r2SCAN meta-GGA run on Zn₂AgMo [P4/mmm] finished: volume of the unit cell = 59.88 Å³, number of atoms in the cell = 4, volume per atom = 14.97 Å³
r2SCAN+rVV10 run on RuLiBrF₅ [P4/n] finished: volume of the unit cell (16 atoms) = 252.8 Å³, volume per atom = 15.80 Å³
DFT (PBE) run on W₂LiCN₂ [P6₃/mmc] finished: volume of the unit cell = 120.0 Å³, number of atoms in the cell = 12
r2SCAN meta-GGA run on Ni₂PSb₂Cl [P2₁] finished: volume of the unit cell = 217.3 Å³, number of formula units Z = 2
HSEsol run on GaBiS2 [P2/c] finished: volume of the unit cell (Z = 2) = 175.2 Å³, volume per atom = 21.91 Å³
r2SCAN+rVV10 run on Y₅C₂I₈ [C2/m] finished: volume of the unit cell (Z = 2) = 950.1 Å³
r2SCAN meta-GGA run on hexagonal nickel monoselenide finished: volume of the unit cell (4 atoms) = 60.75 Å³
HSE06 hybrid DFT run on L21 SnNbNi₂ finished: volume of the unit cell (16 atoms) = 230.6 Å³
r2SCAN+U run on W₆MnCo₅Li₂Na₆O₂₈ [Cm] finished: volume of the unit cell (Z = 2) = 1284 Å³, volume per atom = 13.37 Å³
SevenNet-0 (machine-learned potential) run on tetragonal strontium hafnium oxide finished: volume of the unit cell (Z = 4) = 278.5 Å³, volume per atom = 13.92 Å³
r2SCAN meta-GGA run on CuTh₂ [I4/mcm] finished: volume of the unit cell = 305.6 Å³, number of formula units Z = 4, volume per atom = 25.47 Å³
r2SCAN meta-GGA run on In₆AsSb₅ [Pmm2] finished: volume of the unit cell (12 atoms) = 408.9 Å³, volume per atom = 34.08 Å³
PBE+U run on Cr3O5 [C2/c] finished: volume of the unit cell = 327.4 Å³, number of atoms in the cell = 32
r2SCAN meta-GGA run on Mg5Ni9P7 [P-6] finished: volume of the unit cell (Z = 1) = 268.4 Å³
r2SCAN meta-GGA run on Al₂NiRh [P4/mmm] finished: volume of the unit cell (Z = 1) = 50.10 Å³
r2SCAN meta-GGA run on Ag₂PtMg₃ [P4/mmm] finished: volume of the unit cell (Z = 1) = 102.6 Å³, volume per atom = 17.10 Å³
HSE06 hybrid DFT run on IrSe2 [Pnma] finished: volume of the unit cell (24 atoms) = 466.6 Å³, volume per atom = 19.44 Å³
SevenNet-0 (machine-learned potential) run on Co4GePb [P-6m2] finished: volume of the unit cell (6 atoms) = 80.23 Å³
SCAN run on Pt [Fm-3m] finished: volume of the unit cell (4 atoms) = 59.78 Å³, volume per atom = 14.94 Å³
PET-OMAD-S+D3(BJ) (machine-learned potential) run on Ba2ZrPbO6 [P4/mmm] finished: volume of the unit cell = 148.8 Å³, number of formula units Z = 1
DFT (PBEsol) run on SnGa4O7 [Pc] finished: volume of the unit cell (24 atoms) = 336.4 Å³
r2SCAN+rVV10 run on Zr₆SiI₁₂ [R3̄] finished: volume of the unit cell (hexagonal axes, 57 atoms) = 1895 Å³
r2SCAN+U run on Fe₃NiO₆ [P1] finished: volume of the unit cell = 99.20 Å³, number of formula units Z = 1
PET-OMat-S (machine-learned potential) run on AlLiZr₄C₂ [P6̄m2] finished: volume of the unit cell (Z = 1) = 144.6 Å³